PuSb4O12 (space group Im-3)
functional: r²SCAN
DOS effective mass md* of the conduction band: 1.8 m_e
Nc at 300 K: 6.3e+19 per cm³
energy separation to the next conduction band of the same spin: 0.02 eV
spin splitting between the conduction band edges: 0.00 eV
mdh*: 26 m_e
effective DOS Nv (T = 300 K): 3.4e+21 per cm³

thallium cerium fluoride (Tl5Ce2F12) (space group C2/m)
functional: r2SCAN+U
degree of spin polarization of the current: 100 %

MgTi2Ir2, (101) film, about 11 Å thick (on the ordered crystal's own axes), with Co for the outermost Ir
functional: HSE
computed band gap: 0.00 eV

cobalt gallium boride (Co21Ga2B6) (space group Fm-3m)
functional: r²SCAN
mean atomic volume: 9.7 A^3/atom

La7.3Ta7.3Te18.7O66.7 glass
functional: r²SCAN
remark: a learned potential made the glass
low-frequency dielectric constant: 20.883

gallium chromium vanadium oxide (Ga2Cr2VO8) (space group C2/m)
functional: r2SCAN+U
computed min. direct gap: 1.36 eV

ordered Mg0.8Cd0.2Te (space group Cm), neutral Mg monovacancy (site 3 of 4), 30-site supercell, all Δμ = 0 relative to the elemental phases
functional: MACE-MPA-0+D3(BJ) (machine-learned potential)
defect formation energy: 2.93 eV

francium lutetium oxide (FrLuO2) (space group P6_3/mmc)
functional: HSE
stiffness matrix element C13: 30.45 GPa
stiffness matrix element C33: 161.0 GPa
stiffness matrix element C44: 21.77 GPa
Poisson's ratio (Hill): 0.281
aggregate compressional wave velocity VP: 3.922 km s⁻¹
transverse elastic wave velocity in the polycrystal: 2.164 km s⁻¹

BaAu11Sn (space group C2/m)
functional: r²SCAN
highest zone-centre vibrational wavenumber excluding the longitudinal-optical (LO) shift: 202 cm-1
lowest optical phonon frequency: -30 cm-1

Cd2B2O5 (space group P-1)
functional: r2SCAN + SOC
magnitude of the valence-band spin splitting: 0.00 meV
valence-band spin-splitting coefficient α: 0.00 eV Å
conduction band spin-splitting energy: 0.00 meV
linear spin-splitting coefficient of the conduction band: 0.00 eV Å

Mg5AgAu3 intermetallic (space group P6_3/mcm)
functional: r²SCAN
unscreened free-electron (Drude) plasma energy: 6.26 eV
lowest bare plasma energy over all polarisations: 6.12 eV
first (lowest) plasmon energy: 8.34 eV
Q_LSP (−ε′/ε″) at 633 nm: 2.4
αs (opaque sample): 16 %
visible light transmittance of a 10 nm film: 31 %

Sr2TaNbO7 (space group Cm)
functional: r²SCAN
mean clamped-ion dielectric constant: 3.155
zero-frequency electronic refractive index (directional average): 1.776